1. trigonal Hf₂SSe₂Te in #156, in the unit cell of Ge₂SSe₂Te: LAK average DOS within approximately ±0.2 eV of the Fermi level 0.225 states/eV per atom